First-principles data

At the GGA-PBEsol level, BaSrSnZrO6 (space group Pmmm) shows a unit cell volume (10 atoms) of 140.0 Å³ and a volume per atom of 14.00 Å³.
According to GGA-PBE, Rb$_{2}$CuFeO$_{4}$ (space group I$\bar{4}$, no. 82) has a unit cell volume (16 atoms) of 270.2 Å³.
According to r2SCAN+D4, BaLuO$_{6}$I (space group P312, no. 149) has a unit cell volume of 147.4 Å³, a number of atoms in the cell of 9 and a volume per atom of 16.38 Å³.
According to r²SCAN, SrYSe$_{2}$F (space group P4/nmm, no. 129) has a unit cell volume (Z = 2) of 242.9 Å³.